Simulation summary

## Mn5SeTe4 in I-4m2, on the lattice of Cd5SeTe4
HSE06 results
net spin moment: 2.50 μB per atom

## Zn2Al2InMnS8 in C2/m
PBEsol results
net spin moment: 0.28 μB per atom

## MgMn2O4 in P21
r2SCAN+U results
net spin moment: 0.00 μB per atom
measured: MgMn2O4 (phase not stated): saturation moment per atom 0.029 μB (4.2 K, approximate)

## AlTaO4 in Pbcn
r²SCAN results
net spin moment: 0.00 μB per atom

## TiAlO3 in R-3, -0.5% biaxial strain in the (0001) plane
PBEsol results
net spin moment: 0.20 μB per atom

## MgZrMn2Ge2 in P4mm
r²SCAN results
net spin moment: 0.00 μB per atom

## B2SO6 in I-42m
r2SCAN+rVV10 results
net spin moment: 0.00 μB per atom

## K2LiMnP2 in Ibam
r²SCAN results
net spin moment: 0.67 μB per atom

## Co2Pd9Cu in P4/mmm
r²SCAN results
net spin moment: 0.58 μB per atom

## ZnAl5 in P63/mmc
r²SCAN results
net spin moment: 0.00 μB per atom

## V5Ru6Zn in Immm
r²SCAN results
net spin moment: 0.17 μB per atom

## Sr3Ca2Sb3 in P63/mcm
r2SCAN+rVV10 results
net spin moment: 0.12 μB per atom

## Ni3Ir8 in C2/m
r²SCAN results
net spin moment: 0.26 μB per atom

## GdTe2 in P4/nmm
mBEEF results
net spin moment: 2.32 μB per atom

## Ag2O in Fd-3m
HSE06 results
net spin moment: 0.00 μB per atom

## Fe7Ti3O15 in Cc
r2SCAN+U results
net spin moment: 0.00 μB per atom

## Sc4MgRh in F-43m
r²SCAN results
net spin moment: 0.13 μB per atom

## K2Cr2B2O7 in P1
PBE+U results
net spin moment: 0.46 μB per atom

## HfMn2Pd9 in P4/mmm
r²SCAN results
net spin moment: 0.00 μB per atom

## Ni2CoSbO6 in P1
r2SCAN+U results
net spin moment: 0.00 μB per atom

## Sc3CrFe8 in R3m
r²SCAN results
net spin moment: 1.04 μB per atom

## LiGd3W3SiO16 in P-4
r²SCAN results
remark: the magnetic order is undecided
net spin moment: 0.29 μB per atom

## Li4MnTiW2O12 in P1
r2SCAN+U results
net spin moment: 0.00 μB per atom

## ordered MgTe0.8S0.2 in I-4
r2SCAN+rVV10 results
net spin moment: 0.00 μB per atom

## diamond (C)
r²SCAN results
net spin moment: 0.00 μB per atom

## LaMn12 in I-4m2
r²SCAN results
net spin moment: 0.00 μB per atom

## Y2GaGe in Amm2
r²SCAN results
net spin moment: 0.00 μB per atom

## Rb5CrCl8 in Cmmm
r2SCAN+U+rVV10 results
net spin moment: 0.21 μB per atom

## zinc-blende InAs in F-43m
HSE06+D3 results
net spin moment: 0.00 μB per atom

## Co6PtPd in Cm
HSE06 results
net spin moment: 1.66 μB per atom

## Cr5Te6Se2 in C2/m
r²SCAN results
net spin moment: 1.11 μB per atom

## BaCaTaN3 in Cc
r2SCANh results
net spin moment: 0.00 μB per atom